{"compound": "rhombohedral Al5Ga2P4Sb3", "space_group": "R3m, No. 160", "method": "r²SCAN", "mean atomic volume [Å^3/atom]": 24.0}
{"compound": "orthorhombic Ga2AlZn3Y6", "space_group": "Immm, No. 71", "system": "+2.4% uniaxial strain along [001]", "method": "r²SCAN", "remark": "without LO-TO splitting", "highest-frequency Γ mode without LO–TO splitting [cm⁻¹]": 261}
{"compound": "monoclinic RbCs2Ge2Cl7", "space_group": "C2/m, No. 12", "method": "r2SCAN+rVV10", "electron effective mass along a [m_e]": 0.31, "me*[010] [m_e]": 0.34, "electron effective mass perpendicular to the ab plane [m_e]": 9.8}
{"compound": "hexagonal silica", "space_group": "P6322, No. 182", "system": "Mg_{Si} defect, 1 in 12", "method": "HSE06", "calculated width of the largest electronic gap close to EF [eV]": 5.724, "calculated energy gap between occupied and unoccupied states [eV]": 0.778, "net μ_spin per cell [μB]": 2, "maximum local spin moment [μB]": 0.447, "lab value": "undoped SiO2 (hexagonal, P3121): band gap 8.9 eV (direct)"}
{"compound": "orthorhombic NiMo", "space_group": "Pmma, No. 51", "method": "r²SCAN", "min. optical phonon freq. at Γ (imag. as negative) [cm⁻¹]": 61.58}
{"compound": "orthorhombic Pd2GeO6", "space_group": "Pnnm, No. 58", "method": "r²SCAN", "Pugh's ductility index (B/G)": 1.87, "longitudinal speed of sound [km s⁻¹]": 6.77, "shear wave velocity [km s⁻¹]": 3.78, "vm [km s⁻¹]": 4.21, "Debye temperature [K]": 574, "minimum lattice thermal conductivity [W/m-K]": 1.7}
{"compound": "monoclinic Zn2InO6P", "space_group": "C2/c, No. 15", "method": "r²SCAN", "remark": "has imaginary modes; without LO-TO splitting", "highest-frequency Γ mode without LO–TO splitting [cm⁻¹]": 1085}
{"compound": "SrCa2CuF8", "space_group": "P-1", "method": "HSE06", "maximum magnitude of the atomic-sphere moment μ(Cu) [μB]": 0.81}